First-principles data

Pt6Ga8Si (R-3, No. 148) by HSE06 (remark: doubtful: it includes the strain energy of another functional's geometry) → ΔEf -0.73 eV/atom
MgScReN4 (Pnma, No. 62) by r2SCAN → ΔEf -0.97 eV/atom
La3GeS2 (Immm, No. 71) by r2SCAN+rVV10 → ΔEf -2.02 eV/atom
La3Au3Si2 (Cmcm, No. 63) by r2SCAN → ΔEf -0.86 eV/atom
Co2Ge3 (C2/c, No. 15) by r2SCAN → ΔEf 0.02 eV/atom
Cu2CdF8 (I422, No. 97) by r2SCAN → ΔEf -1.80 eV/atom
Ti2ZnSn (P4/mmm, No. 123) by PBEsol → ΔEf -0.22 eV/atom
Nb2VCN2 (Cm, No. 8) by vdW-DF3-opt1 (remark: doubtful: it includes the strain energy of another functional's geometry) → ΔEf -1.01 eV/atom
GaGeV8S16 (P-4m2, No. 115) by r2SCAN → ΔEf -1.09 eV/atom
FeRhPtAu5 (Pmm2, No. 25) by r2SCAN+rVV10 (remark: doubtful: it includes the strain energy of another functional's geometry) → ΔEf 0.06 eV/atom
La14AlBi (P4/mmm, No. 123) by r2SCAN → ΔEf -0.19 eV/atom
Gd2TeSe2 (Immm, No. 71) by r2SCAN+rVV10 → ΔEf -1.96 eV/atom
CoAl2 (P-62m, No. 189) by r2SCAN+rVV10 → ΔEf -0.34 eV/atom
Y2Ni2O5 (I4/mmm) by r2SCAN+U → ΔEf -2.47 eV/atom
BeCdPb2As4 (I-42m, No. 121) by MACE-MPA-0 (machine-learned potential) → ΔEf 0.02 eV/atom
CaAg6Sb2 (P4/mmm, No. 123) by r2SCAN-L → ΔEf -0.17 eV/atom